BaFe₂P₂ [I4/mmm, #139] was studied in PBEsol, where its softest optical mode frequency at q = 0 (negative if unstable) equals 105.3 cm⁻¹, its mean linear thermal expansivity at 300 K equals 8.774 ×10⁻⁶ K⁻¹, its thermodynamic Grüneisen parameter γth at 300 K equals 1.194, its molar heat capacity at constant pressure and 300 K equals 110.45 J/(mol K) and its S(298.15 K) equals 129.60 J/(mol K).
W3Ni [Pm-3m] was studied in PBEsol, where its softest optical mode frequency at q = 0 (negative if unstable) equals 152.6 cm⁻¹, its mean linear thermal expansivity at 300 K equals 6.637 ×10⁻⁶ K⁻¹, its thermodynamic Grüneisen parameter γth at 300 K equals 2.093, its molar heat capacity at constant pressure and 300 K equals 98.40 J/(mol K) and its S(298.15 K) equals 143.20 J/(mol K).
Within PBEsol, ordered Ga₀.₅Al₀.₅P [P4̄m2, #115] is found to have a softest optical mode frequency at q = 0 (negative if unstable) of 116.9 cm⁻¹, a mean linear thermal expansivity at 300 K of 3.777 ×10⁻⁶ K⁻¹, a thermodynamic Grüneisen parameter γth at 300 K of 0.559, a molar heat capacity at constant pressure and 300 K of 42.54 J/(mol K) and a S(298.15 K) of 47.74 J/(mol K).
In₃PSb₂ [Imm2, #44] was studied in PBEsol, where its softest optical mode frequency at q = 0 (negative if unstable) equals 37.82 cm⁻¹, its mean linear thermal expansivity at 300 K equals 5.091 ×10⁻⁶ K⁻¹, its thermodynamic Grüneisen parameter γth at 300 K equals 0.593, its molar heat capacity at constant pressure and 300 K equals 142.80 J/(mol K) and its S(298.15 K) equals 243.66 J/(mol K).